PBE0 gives a pair made of a B vacancy and C replacing N in h-boron nitride (remark: C_N–v_B(+1) can rearrange into a lower defect; C_N–v_B can rearrange into a lower defect; v_B can rearrange into a lower defect) an E_bind for (C_N-V_B)⁺¹ from C_N⁺¹ + V_B⁰ (> 0 is attractive) of 5.31 eV.

r2SCAN gives a pair made of a Si vacancy and Sb replacing Si in zinc-blende Si0.5Ge0.5 (an ordered alloy) (remark: Sb_Si–v_Si(+1) can rearrange into a lower defect; Sb_Si–v_Si can rearrange into a lower defect) an E_bind for (Sb_Si-V_Si)⁺¹ from Sb_Si⁺¹ + V_Si⁰ (> 0 is attractive) of 0.39 eV.

r2SCAN predicts that Si on Hf's site next to a vacancy of Hf in HfO2 (Pca21) (remark: Si_Hf–v_Hf(-4) may not be converged; v_Hf(-4) may not be converged; v_Hf can rearrange into a lower defect) has an E_bind for (Si_Hf-V_Hf)⁻⁴ from Si_Hf⁰ + V_Hf⁻⁴ (> 0 is attractive) of 1.33 eV.

HSE06 gives Al on Ga's site next to Zn on Ga's site in InGaZnO4 (P2/m) (an ordered alloy) an E_bind for (Al_Ga-Zn_Ga)⁰ from Al_Ga⁰ + Zn_Ga⁰ (> 0 is attractive) of 0.12 eV and an E_bind for (Al_Ga-Zn_Ga)⁻¹ from Al_Ga⁰ + Zn_Ga⁻¹ (> 0 is attractive) of 0.04 eV.